Calculated properties

According to r²SCAN+D4, TeI₂Br (C2/m) has a magnetic moment of 0.00 μB per atom. At the HSE06+D3 level, UO₂(SO₄) (uranyl sulphate) (P2₁/c) shows a magnetic moment of 0.00 μB per atom. According to r²SCAN, LiTbCu₂P₂ (P3̄m1) (remark: 4f moments left out) has a magnetic moment of 0.00 μB per atom. According to r²SCAN+rVV10, Cs3Ag2Cl5 (P-4m2) has a magnetic moment of 0.00 μB per atom.